Eu2FeH6 (Fm-3m) was studied in r²SCAN, where its B/G ratio equals 1.65, its vl equals 4.13 km/s, its transverse sound velocity equals 2.39 km/s, its mean sound velocity vm equals 2.65 km/s, its Debye characteristic temperature equals 359 K and its theoretical minimum κL equals 1.0 W m⁻¹ K⁻¹.